DFT results

Crystal & Symmetry & Theory & Remark & Result \\
\hline
cesium sodium vanadium bromide (Cs3NaV2Br9) & C2/m, monoclinic & r2SCAN+U+rVV10 & - & unit-cell volume (30 atoms) 930.9 Å³ \\
Pt-Au compound PtAu & P4/mmm, tetragonal & PBEsol & - & conventional cell volume (Z = 1) 32.07 Å³ \\
Zr3SiN & Cmcm & r2SCAN & - & unit cell volume 332.2 Å³; number of formula units Z 4; volume per atom 16.61 Å³ \\
AlGa2P2As & P3m1, trigonal & MACE-MPA-0+D3(BJ) (machine-learned potential) & - & cell volume V 126.2 Å³; number of formula units Z 1; volume per atom 21.03 Å³ \\
Ba5Zr2P3 & P-1 & r2SCAN & - & volume of the conventional unit cell (40 atoms) 1626 Å³ \\
lead gallium oxide (Pb3Ga2O6) & I4/mmm, tetragonal & SevenNet-0 (machine-learned potential) & - & unit cell volume 321.5 Å³; number of formula units Z 2; volume per atom 14.61 Å³ \\
ilmenite-type SnTiO3 & R-3, rhombohedral & vdW-DF-cx & - & volume of the unit cell (hexagonal axes, Z = 6) 455.7 Å³ \\
Cd3STe2 & I-4m2, tetragonal & PET-MAD-S 1.6 (machine-learned potential) & - & volume of the conventional unit cell 380.2 Å³; number of formula units Z 2 \\
B1 strontium monoselenide & - & optB86b-vdW & - & volume of the conventional unit cell (Z = 4) 242.8 Å³; volume per atom 30.35 Å³ \\
AgCuCdSnSe4 & I-4 & LDA & - & cell volume (Z = 2) 399.1 Å³ \\
TlSbGe2N4 & I-4 & PET-MAD-S 1.6 (machine-learned potential) & - & unit cell volume 234.8 Å³; number of atoms in the cell 16 \\
barium tin ruthenium oxide (Ba2SnRuO6) & Fm-3m, cubic & SevenNet-l3i5 (machine-learned potential) & - & unit cell volume (Z = 4) 566.4 Å³ \\
Ba-Cu-Zn compound BaCuZn2 & R3m, rhombohedral & r2SCAN & - & unit cell volume (hexagonal axes) 281.6 Å³; number of formula units Z 3 \\
Cu-In-Au-Sn compound Cu2InAuSn2 & P-4m2, tetragonal & mBEEF & - & cell volume (Z = 1) 118.2 Å³ \\
diamond cubic elemental silicon & Fd-3m, cubic & SCC-DFTB (tight binding) & - & cell volume (8 atoms) 162.7 Å³ \\
Ga2In2N3As & Pm, monoclinic & GFN1-xTB (tight binding) & - & unit cell volume (Z = 1) 135.7 Å³; volume per atom 16.96 Å³ \\
Hg-Sn-Bi compound HgSnBi2 & P4_2/mmc, tetragonal & PET-OMat-S (machine-learned potential) & doubtful: it relaxed to a cell whose proportions differ from the given one's by over 8% & cell volume V 473.5 Å³; number of formula units Z 4; volume per atom 29.59 Å³ \\
cadmium monosulfide & P6_3mc, hexagonal & r2SCAN+rVV10 & - & conventional cell volume 300.5 Å³; number of atoms in the cell 12 \\
Pr-Zn compound PrZn2 & P6/mmm, hexagonal & PBE & - & unit-cell volume (Z = 1) 67.32 Å³ \\
Au2SiO3 & P4_1, tetragonal & HSE06 & - & unit cell volume 484.3 Å³; number of formula units Z 4 \\
Tl2HgCdInTa3O14 & P-1 & r2SCAN+rVV10 & - & cell volume V (Z = 1) 283.8 Å³ \\
Co-Ir-Cu-Ru compound Co2Ir2CuRu2 & Pm, monoclinic & PBEsol & - & volume of the conventional unit cell (14 atoms) 177.6 Å³ \\
Pb4S2SeTe & Cmmm, orthorhombic & PET-OMAD-S (machine-learned potential) & - & volume of the unit cell 455.3 Å³; number of formula units Z 2 \\
Ag4In3AsSe8O32 & C2/m, monoclinic & r2SCANh & - & unit cell volume 1396 Å³; number of atoms in the cell 96 \\
Co2In & P63/mmc & r2SCAN & - & unit cell volume 86.48 Å³; number of atoms in the cell 6 \\
CGe2Si2 & Imm2, orthorhombic & GFN1-xTB (tight binding) & - & unit-cell volume 362.5 Å³; number of formula units Z 4 \\
HfMoTi2O8 & P422 & PBE & - & unit cell volume 123.5 Å³; number of formula units Z 1; volume per atom 10.29 Å³ \\
Lu-Co-Ni-Ga compound Lu4Co6NiGa & R-3m, rhombohedral & r2SCAN & - & volume of the unit cell (hexagonal axes) 546.1 Å³; number of formula units Z 3 \\
Y-Ag-Ga compound Y8Ag2Ga & C2/m, monoclinic & r2SCAN & - & volume of the conventional unit cell 615.8 Å³; number of formula units Z 2 \\
chalcopyrite-type zinc germanium diphosphide & - & PBEsol & - & cell volume 314.3 Å³; number of atoms in the cell 16 \\
In2Ga2Te5Se & P1, triclinic & PBEsol & - & unit cell volume 316.4 Å³; number of formula units Z 1 \\
Sc2Si5Sb3 & R3m, rhombohedral & r2SCAN+rVV10 & - & cell volume (hexagonal axes) 702.9 Å³; number of formula units Z 3 \\